Calculations on hole carriers in SrAl2SiO3N2 [#19] with HSE06 with spin–orbit coupling (remark: The holes are so heavy that they may hop rather than move in bands, which the calculation assumes) yield a Seebeck coefficient at 600 K (doping 1e+18 per cm³) of 770 μV/K, a Seebeck coefficient at 600 K (doping 1e+19 per cm³) of 571 μV/K, a Seebeck coefficient at 600 K (doping 1e+20 per cm³) of 373 μV/K and a Seebeck coefficient at 600 K (doping 1e+21 per cm³) of 177 μV/K.
With r2SCAN with spin–orbit coupling, we obtain for hole carriers in CaBi2O5 [#63] (remark: The undoped crystal's own electrons and holes change the coefficient by 10 μV/K or more up to 10²¹ per cm³ at 300 K, up to 10²¹ at 600 K and up to 10²¹ at 900 K, and the second set's often at heavier doping and lower temperature too. Those values, of which some even have their sign reversed, hang on the overlap, and on giving electrons and holes the same relaxation time. r2SCAN can close a real gap. HSE06 gives these bands no gap) a Seebeck coefficient at 600 K (doping 1e+18 per cm³) of -5 μV/K, a Seebeck coefficient at 600 K (doping 1e+19 per cm³) of -5 μV/K, a Seebeck coefficient at 600 K (doping 1e+20 per cm³) of -5 μV/K and a Seebeck coefficient at 600 K (doping 1e+21 per cm³) of -7 μV/K.
With r2SCAN with spin–orbit coupling, we obtain for hole carriers in Sc2Mo3O12 [#60] (remark: The holes are so heavy that they may hop rather than move in bands, which the calculation assumes) a Seebeck coefficient at 600 K (doping 1e+18 per cm³) of 799 μV/K, a Seebeck coefficient at 600 K (doping 1e+19 per cm³) of 600 μV/K, a Seebeck coefficient at 600 K (doping 1e+20 per cm³) of 403 μV/K and a Seebeck coefficient at 600 K (doping 1e+21 per cm³) of 209 μV/K.
Calculations on electrons in CsNaTiO3 [Cmcm] with HSE06 with spin–orbit coupling yield a Seebeck coefficient at 600 K (doping 1e+18 per cm³) of -679 μV/K, a Seebeck coefficient at 600 K (doping 1e+19 per cm³) of -481 μV/K, a Seebeck coefficient at 600 K (doping 1e+20 per cm³) of -288 μV/K and a Seebeck coefficient at 600 K (doping 1e+21 per cm³) of -120 μV/K.
Calculations on hole carriers in GeS [#11] with HSE06 with spin–orbit coupling yield a Seebeck coefficient at 600 K (doping 1e+18 per cm³) of 439 μV/K, a Seebeck coefficient at 600 K (doping 1e+19 per cm³) of 283 μV/K, a Seebeck coefficient at 600 K (doping 1e+20 per cm³) of 126 μV/K and a Seebeck coefficient at 600 K (doping 1e+21 per cm³) of 92 μV/K.
Calculations on electron transport in Sc2(SeO3)3 [#176] with HSE06 with spin–orbit coupling yield a Seebeck coefficient at 600 K (doping 1e+18 per cm³) of -620 μV/K, a Seebeck coefficient at 600 K (doping 1e+19 per cm³) of -422 μV/K, a Seebeck coefficient at 600 K (doping 1e+20 per cm³) of -230 μV/K and a Seebeck coefficient at 600 K (doping 1e+21 per cm³) of -70 μV/K.
With HSE06 with spin–orbit coupling, we obtain for hole carriers in Ba4SeS3 [#65] a Seebeck coefficient at 600 K (doping 1e+18 per cm³) of 687 μV/K, a Seebeck coefficient at 600 K (doping 1e+19 per cm³) of 490 μV/K, a Seebeck coefficient at 600 K (doping 1e+20 per cm³) of 300 μV/K and a Seebeck coefficient at 600 K (doping 1e+21 per cm³) of 147 μV/K.
Calculations on electron transport in SrCuTaS4 [#11] with HSE06 with spin–orbit coupling yield a Seebeck coefficient at 600 K (doping 1e+18 per cm³) of -740 μV/K, a Seebeck coefficient at 600 K (doping 1e+19 per cm³) of -542 μV/K, a Seebeck coefficient at 600 K (doping 1e+20 per cm³) of -345 μV/K and a Seebeck coefficient at 600 K (doping 1e+21 per cm³) of -156 μV/K.
Calculations on electron transport in AgIr(SO4)2 [#12] with r2SCAN with spin–orbit coupling yield a Seebeck coefficient at 600 K (doping 1e+18 per cm³) of -787 μV/K, a Seebeck coefficient at 600 K (doping 1e+19 per cm³) of -588 μV/K, a Seebeck coefficient at 600 K (doping 1e+20 per cm³) of -390 μV/K and a Seebeck coefficient at 600 K (doping 1e+21 per cm³) of -189 μV/K.
With HSE06 with spin–orbit coupling, we obtain for electron transport in Bi6GeSe10 [#166] a Seebeck coefficient at 600 K (doping 1e+18 per cm³) of -168 μV/K, a Seebeck coefficient at 600 K (doping 1e+19 per cm³) of -165 μV/K and a Seebeck coefficient at 600 K (doping 1e+20 per cm³) of -77 μV/K.
Calculations on electron transport in Li8Pb3 [#166] with HSE06 with spin–orbit coupling yield a Seebeck coefficient at 600 K (doping 1e+18 per cm³) of 3 μV/K, a Seebeck coefficient at 600 K (doping 1e+19 per cm³) of 3 μV/K and a Seebeck coefficient at 600 K (doping 1e+20 per cm³) of 3 μV/K.
Calculations on electron transport in Li3NbO4 [#31] with r2SCAN with spin–orbit coupling (remark: The electrons are so heavy that they may hop rather than move in bands, which the calculation assumes) yield a Seebeck coefficient at 600 K (doping 1e+18 per cm³) of -822 μV/K, a Seebeck coefficient at 600 K (doping 1e+19 per cm³) of -624 μV/K, a Seebeck coefficient at 600 K (doping 1e+20 per cm³) of -426 μV/K and a Seebeck coefficient at 600 K (doping 1e+21 per cm³) of -230 μV/K.
Calculations on electrons in Ca3La4O9 [R3] with HSE06 with spin–orbit coupling yield a Seebeck coefficient at 600 K (doping 1e+18 per cm³) of -500 μV/K, a Seebeck coefficient at 600 K (doping 1e+19 per cm³) of -304 μV/K and a Seebeck coefficient at 600 K (doping 1e+20 per cm³) of -128 μV/K.
Calculations on electron transport in PbZrO3 [#8] with r2SCAN with spin–orbit coupling yield a Seebeck coefficient at 600 K (doping 1e+18 per cm³) of -477 μV/K, a Seebeck coefficient at 600 K (doping 1e+19 per cm³) of -282 μV/K and a Seebeck coefficient at 600 K (doping 1e+20 per cm³) of -113 μV/K.
With r2SCAN with spin–orbit coupling, we obtain for electron transport in Ba2CaIn2O6 [#139] a Seebeck coefficient at 600 K (doping 1e+18 per cm³) of -462 μV/K, a Seebeck coefficient at 600 K (doping 1e+19 per cm³) of -269 μV/K and a Seebeck coefficient at 600 K (doping 1e+20 per cm³) of -109 μV/K.
Calculations on hole carriers in Ag2SiSe3 [#36] with HSE06 with spin–orbit coupling yield a Seebeck coefficient at 600 K (doping 1e+18 per cm³) of 586 μV/K, a Seebeck coefficient at 600 K (doping 1e+19 per cm³) of 389 μV/K, a Seebeck coefficient at 600 K (doping 1e+20 per cm³) of 199 μV/K and a Seebeck coefficient at 600 K (doping 1e+21 per cm³) of 78 μV/K.